Electrons in GaGeS (space group R$\bar{3}$m, rhombohedral) was studied in HSE06 + spin-orbit coupling, where its highest power factor normalised by the relaxation time at room temperature with a Seebeck coefficient of magnitude no less than 100 microvolts per K equals 1.6 ×10¹⁰ W/(m K² s) and its highest power factor normalised by the relaxation time at 600 K with a Seebeck coefficient of magnitude no less than 100 microvolts per K equals 4.6 ×10¹⁰ W/(m K² s).

Electrons in HoAs (space group Fm-3m) was studied in r2SCAN + spin-orbit coupling (remark: The undoped crystal's own electrons and holes change the coefficient by 10 μV/K or more up to 10²⁰ per cm³ at 300 K, up to 10²¹ at 600 K and up to 10²¹ at 900 K, and the second set's often at heavier doping and lower temperature too. Those values hang on the overlap, and on giving electrons and holes the same relaxation time. r2SCAN can close a real gap. In the DFT code and without spin-orbit coupling, HSE06 gives these bands no gap), where its maximum PF/τ at room temperature equals 1.8 ×10¹⁰ W/(m K² s), its maximum PF/τ at 600 K equals 7.2 ×10¹⁰ W/(m K² s) and its maximum PF/τ at 900 K equals 16 ×10¹⁰ W/(m K² s).

Within r2SCAN + spin-orbit coupling, electrons in arsenopyrite-type RuSSb (remark: The undoped crystal's own electrons and holes change the coefficient by 10 μV/K or more up to 10¹⁹ per cm³ at 900 K, and the second set's often at heavier doping and lower temperature too. Those values hang on the gap, and on giving electrons and holes the same relaxation time. r2SCAN usually makes a gap too narrow. HSE06 gives these bands a gap of 1.49 eV) is found to have a maximum PF/τ at room temperature of 19 ×10¹⁰ W/(m K² s), a maximum PF/τ at 600 K of 40 ×10¹⁰ W/(m K² s) and a maximum PF/τ at 900 K of 52 ×10¹⁰ W/(m K² s).

Holes in BeSiZr (space group P6$_{3}$/mmc, hexagonal) was studied in r2SCAN + spin-orbit coupling (remark: The undoped crystal's own electrons and holes change the coefficient by 10 μV/K or more up to 10²¹ per cm³ at 300 K, up to 10²¹ at 600 K and up to 10²¹ at 900 K, and the second set's often at heavier doping and lower temperature too. Those values, of which some even have their sign reversed, hang on the overlap, and on giving electrons and holes the same relaxation time. HSE06 gives these bands no gap), where its maximum PF/τ at room temperature equals 13 ×10¹⁰ W/(m K² s), its maximum PF/τ at 600 K equals 19 ×10¹⁰ W/(m K² s) and its maximum PF/τ at 900 K equals 15 ×10¹⁰ W/(m K² s).

Holes in Ba$_{2}$GeO$_{2}$S$_{2}$ (space group P2$_{1}$/m, monoclinic) was studied in r2SCAN + spin-orbit coupling, where its maximum PF/τ at room temperature equals 12 ×10¹⁰ W/(m K² s), its maximum PF/τ at 600 K equals 20 ×10¹⁰ W/(m K² s) and its maximum PF/τ at 900 K equals 24 ×10¹⁰ W/(m K² s).

Within r2SCAN + spin-orbit coupling, holes in InNaO$_{6}$Si$_{2}$ (space group C2/c, monoclinic) is found to have a maximum PF/τ at room temperature of 11 ×10¹⁰ W/(m K² s), a maximum PF/τ at 600 K of 16 ×10¹⁰ W/(m K² s) and a maximum PF/τ at 900 K of 18 ×10¹⁰ W/(m K² s).

Electrons in Bi$_{6}$O$_{12}$W (space group R$\bar{3}$, rhombohedral) was studied in HSE06 + spin-orbit coupling, where its highest power factor normalised by the relaxation time at room temperature with a Seebeck coefficient of magnitude no less than 100 microvolts per K equals 4.1 ×10¹⁰ W/(m K² s).

Electrons in Ge3SeS2 (space group P21/m) was studied in r2SCAN + spin-orbit coupling (remark: The undoped crystal's own electrons and holes change the coefficient by 10 μV/K or more up to 10¹⁹ per cm³ at 900 K, and the second set's often at heavier doping and lower temperature too. Those values hang on the gap, and on giving electrons and holes the same relaxation time. r2SCAN usually makes a gap too narrow. HSE06 gives these bands a gap of 0.88 eV), where its maximum PF/τ at room temperature equals 21 ×10¹⁰ W/(m K² s) and its maximum PF/τ at 600 K equals 56 ×10¹⁰ W/(m K² s).